First-principles data

alpha-quartz SiO2 in P3221, B on Si's site next to P on Si's site / PBE0 / binding energy (positive if they attract) (B_Si(0) + P_Si(+1) → B_Si–P_Si(+1)): 0.18 eV / binding energy (positive if they attract) (B_Si(-1) + P_Si(+1) → B_Si–P_Si(0)): 1.35 eV
RuFeZr₂ in No. 225 / r²SCAN+SOC / orbital moments (spins along c, Ru): 0.004 μB / orbital moments (spins along a, Ru): 0.003 μB